First-principles data

Task: estimate the optB88-vdW result for orthorhombic Cu3K3S7Th2 in Cmcm.
Answer: a 4.061 Å, b 14.009 Å and unit cell dimension c 24.722 Å

Task: estimate the DFT (r2SCAN) result for a (10-12) slab of hexagonal GaNTiV in P63mc.
Answer: E_surf 1.96 J/m^2